DFT results

crystal & space group & method & max. EO coefficient rij [pm/V] & maximum electro-optic figure of merit n³r [pm/V] & largest electro-optic n³r normalised to the permittivity along the field [pm/V] \\
\hline
Hf₂(PO₄)₂(SO₄) & #9 & DFT (r2SCAN) & 1.06 & 4.69 & 0.62 \\
MgGa₂Te₃Se & #1 & r²SCAN and r²SCAN+rVV10 & 6.53 & 134 & 13.2 \\
BaSrMgSbAs & Cmc21 & r²SCAN and r²SCAN+rVV10 & 2.31 & 57.0 & 3.94 \\
Mg₂HgTe₃ & #9 & r²SCAN and r²SCAN+rVV10 & 9.71 & 169 & 15.3 \\